compound, symmetry, method, remark, total magnetic moment [μB/formula unit]
chromium selenide bromide (CrSeBr), "P4_2/mmc, #131", r²SCAN+rVV10, -, 0.00
BaCo2OS2, "Pmmn, #59", r2SCAN, -, 0.00
YMn6Sn6, P6/mmm, PBE, -, 12.84
NaVN2, "Pna2_1, #33", r2SCAN, -, 0.00
ScCo4Pd, "P6_3mc, #186", r2SCAN, -, 6.85
Na4Mg4RuBi3, P-1, r2SCAN, -, 0.00
MnRhBi3, "Cmmm, #65", PBEsol, doubtful: it relaxed to a cell whose proportions differ from the given one's by over 8%; other calculations of this phase find no net moment, 3.70
Ge3SiTe5, "Pc, #7", r²SCAN+rVV10, -, 0.00